| compound | space group | method | remark | magnetic moment per formula unit [μB] |
|---|---|---|---|---|
| SrMgSiO4 | Pnma | r2SCAN | - | 0.00 |
| LaFe4Sb12 | Im-3 | PBEsol | other calculations of this phase find no net moment | 0.84 |
| Co$_2$Rb$_3$H$_9$ | No. 164 | r2SCAN | - | 0.00 |
| Mn$_2$CoMgB | No. 123 | PBEsol | another spin order may be lower | 6.03 |